Compound  Space group  Functional  Formation enthalpy [eV/atom]  measured
AlI3  P21/c  r2SCAN+D4  -0.75  formation enthalpy -75 kcal/mol, or -0.813 eV/atom (298 K)
HfTaCN  P3m1  revPBE  -0.98  -
BeTiSi  P63/mmc  PBEsol  -0.59  -
Li2MnN2  P-4m2  r2SCAN  -0.39  -
CsMgAlCl6  F-43m  r2SCAN+rVV10  -1.99  -
CuNbO3  C2/m  r2SCANh  -2.17  -
TlSbS2  R3  r2SCAN  -0.38  -
ScBe3As3  P63/mmc  r2SCAN  -0.56  -
GeSO4  Pnma  r2SCAN+rVV10  -1.39  -
YAl2Ge2  P-3m1  r2SCAN  -0.48  -
ordered Mg0.75Zn0.25S  Cmmm  BLYP+D3  -1.53  -
Cs3Tl(TeO3)2  P-3  HSE06  -1.30  -
RaOs2O6  P-1  HSE06  -1.44  -
BiUO4  R-3m  r2SCAN+rVV10  -2.67  -
AuTe2Br  Cmcm  r2SCAN+D4  -0.18  -
Li2CoCl4  Cmmm  r2SCAN  -1.62  -
CaCuSb  P63/mmc  r2SCAN+rVV10  -0.79  -
rocksalt EuS  -  HSE06+D3  -2.47  formation enthalpy -106.7 kcal/mol (298 K)
LiBeSb  P63mc  HSE06  -0.34  -
m-LaNbO4  -  r2SCAN  -3.44  -
BiHg2F5  Amm2  optB86b-vdW  -1.84  -
In3Al2GaSe6  Cm  PBE+D3(BJ)  -0.51  -
BiAl2I7  P21/m  r2SCAN+D4  -0.61  -
ordered Si0.5Ge0.5O2  P-421m  MACE-MPA-0 (machine-learned potential)  -2.27  -
RbGeBrCl2  Pna21  r2SCAN  -1.38  -
KCu2F7  I4/mmm  r2SCAN  -1.85  -
LiTl2FeCl6  P21/c  r2SCAN+U+rVV10  -1.33  -
Ca2CdF6  Immm  r2SCAN  -3.66  -
Li4Sc2P3Cl  P-3m1  r2SCAN  -1.29  -
CsMg4Bi3  P4/mmm  PBE  -0.38  -
RbGaF4  Cmcm  r2SCAN+rVV10  -3.04  -
Mg2Ni2H3  R-3m  r2SCAN  -0.20  -